{"compound": "Cu(111) on TaN(110) (rock salt structure)", "method": "r2SCAN+rVV10", "interlayer distance at the interface [Å]": 2.20}
{"compound": "ZnCr5Se8", "space_group": "F-43m", "method": "r²SCAN", "volume magnetization μ_0M [T]": 0.63, "spin polarization at E_F [%]": 100}